Simulation summary

MgCuInTe3 [Cm] / DFT-PBEsol / unit-cell volume (12 atoms) 368.8 Å³
Zn8Al8BiAs7S8 [Cm] / r2SCANh / unit-cell volume (Z = 4) 2781 Å³
cubic scandium trifluoride / r2SCAN+D3 / unit-cell volume 65.16 Å³ / number of atoms in the cell 4
V12O19 [P-1] / DFT-r2SCAN / unit-cell volume (Z = 1) 312.5 Å³
La47MgNi15N [Cm] / DFT-PBEsol / unit-cell volume 3564 Å³ / number of formula units Z 2
HfZrS4 [P2/m] / MACE-MPA-0+D3(BJ) (machine-learned potential) / unit-cell volume 130.7 Å³ / number of formula units Z 1 / volume per atom 21.78 Å³
C15 TaCr2 / DFT-HSE06 / unit-cell volume 323.1 Å³ / number of formula units Z 8 / volume per atom 13.46 Å³
Al12Sb3PAs8 [Cm] / DFT-PBE / unit-cell volume 1192 Å³ / number of atoms in the cell 48
Na3LiTa4O12 [R32] / DFT-PBEsol / unit-cell volume (hexagonal axes) 695.7 Å³ / number of formula units Z 3
HfZr2C [C2/c] / MACE-MPA-0 (machine-learned potential) / unit-cell volume 298.2 Å³ / number of atoms in the cell 16
BaCaRu2Si2 [P4mm] / DFT-r2SCAN / unit-cell volume 140.6 Å³ / number of formula units Z 1
La2FeRhO6 [P21/c] / r2SCAN+U / unit-cell volume 246.8 Å³ / number of atoms in the cell 20 / volume per atom 12.34 Å³
Ba2Mg6ZnGa [R-3m] / DFT-r2SCAN / unit-cell volume (hexagonal axes) 860.7 Å³ / number of atoms in the cell 30
CuSbTe [Pnma] / PET-OMat-S (machine-learned potential) / unit-cell volume 348.2 Å³ / number of atoms in the cell 12 / volume per atom 29.01 Å³
Na2TlPS4 [I-42m] / PET-OMat-S (machine-learned potential) / unit-cell volume (Z = 2) 413.0 Å³ / volume per atom 25.81 Å³
AlN [P-6m2] / DFT (LDA) / unit-cell volume (4 atoms) 44.70 Å³